r2SCAN+rVV10 predicts that BaTe2O6(110) (Cmcm, No. 63) has a surface electron affinity at the semilocal level of 3.31 eV and a surface semilocal IP of 5.97 eV.